First-principles data

Stillinger-Weber (force field) gives Hg5Se2Te3 (space group R3m) a cell volume (hexagonal axes) of 941.9 Å³, a number of formula units Z of 3 and a volume per atom of 31.40 Å³. PBEsol predicts that CdO (space group F-43m) has a cell volume (Z = 4) of 130.0 Å³. HSE06 gives Tl2TiCl2Br4 (space group C2/m) a cell volume (18 atoms) of 559.5 Å³ and a volume per atom of 31.09 Å³. HISS gives Cd3Ga3Sb3Se2S (space group Cm) a cell volume (24 atoms) of 668.1 Å³ and a volume per atom of 27.84 Å³. mBEEF predicts that Li3AgSc4Se8 (space group P-3m1) has a cell volume of 337.9 Å³, a number of formula units Z of 1 and a volume per atom of 21.12 Å³. r2SCAN predicts that ScNi2Ge (space group Cmcm) has a cell volume (16 atoms) of 225.8 Å³ and a volume per atom of 14.11 Å³. SOGGA gives CsTlCu2Br4 (space group I222) a cell volume of 523.0 Å³ and a number of atoms in the cell of 16. r2SCAN+D4 gives LuNaSSe (space group R-3m) a cell volume (hexagonal axes, 24 atoms) of 562.0 Å³. PET-OMat-S (machine-learned potential) predicts that CuIn2SnBi (space group P3m1) has a cell volume (Z = 1) of 133.0 Å³ and a volume per atom of 26.59 Å³. r2SCAN+rVV10 gives CsLi2BiI6 (space group R-3) a cell volume (hexagonal axes, Z = 3) of 1338 Å³. MACE-MPA-0 (machine-learned potential) gives V3Mn3Sn2 (space group Pm) a cell volume of 119.1 Å³ and a number of atoms in the cell of 8. PBE gives BeB4 (space group Pnma) a cell volume (20 atoms) of 166.2 Å³. PET-OMAD-S (machine-learned potential) predicts that Mg3NSb (space group Pm-3m) has a cell volume (5 atoms) of 81.60 Å³. r2SCAN gives Ba2Cd2Au4ZnAg (space group C222) a cell volume (20 atoms) of 493.9 Å³. r2SCAN predicts that Sc5B4N3 (space group P-3m1) has a cell volume (Z = 1) of 128.5 Å³. r2SCAN+rVV10 gives SrPbO2 (space group P21/m) a cell volume (8 atoms) of 139.2 Å³ and a volume per atom of 17.40 Å³. PBE gives MgCd4ZnO6 (space group Cm) a cell volume of 295.7 Å³ and a number of formula units Z of 2. r2SCAN predicts that La2PdH3O2 (space group C2/m) has a cell volume (Z = 4) of 448.0 Å³. r2SCAN+rVV10 predicts that CoBi2 (space group C2/m) has a cell volume of 285.5 Å³, a number of atoms in the cell of 12 and a volume per atom of 23.79 Å³. PBEsol predicts that VMoSn3Te10 (space group Cm) has a cell volume (Z = 2) of 846.4 Å³ and a volume per atom of 28.21 Å³. PET-OMat-S (machine-learned potential) predicts that Pt3Ni2CuAl6 (space group Cmmm) has a cell volume (24 atoms) of 328.6 Å³ and a volume per atom of 13.69 Å³. rVV10 predicts that C4H20B4Cl2P2O6 (space group P-1) has a cell volume (38 atoms) of 381.6 Å³. SevenNet-l3i5 (machine-learned potential) predicts that Rh2Co4AlGa5 (space group I4/mmm) has a cell volume of 303.7 Å³ and a number of atoms in the cell of 24. TM predicts that BaSrCoVO6 (space group F-43m) has a cell volume of 456.4 Å³ and a number of atoms in the cell of 40. r2SCAN gives HgCd4Se5 (space group R3m) a cell volume (hexagonal axes) of 869.6 Å³, a number of formula units Z of 3 and a volume per atom of 28.99 Å³. PBE gives Li (space group Im-3m) a cell volume (2 atoms) of 40.72 Å³. PBEsol predicts that CaZn2AsBi (space group P3m1) has a cell volume (Z = 1) of 117.1 Å³ and a volume per atom of 23.42 Å³. HSE06 gives Ag4Al (space group Cmmm) a cell volume of 187.7 Å³, a number of formula units Z of 2 and a volume per atom of 18.77 Å³. r2SCAN predicts that H4Pb2CuO4I2 (space group P4mm) has a cell volume of 228.7 Å³ and a number of formula units Z of 1. LDA predicts that Ni3PdZn4As4 (space group P-43m) has a cell volume (Z = 1) of 178.3 Å³. r2SCAN gives Sr4Se3 (space group Pm-3m) a cell volume of 245.3 Å³ and a number of formula units Z of 1. r2SCAN gives BeInF3 (space group Pnma) a cell volume of 290.8 Å³ and a number of atoms in the cell of 20.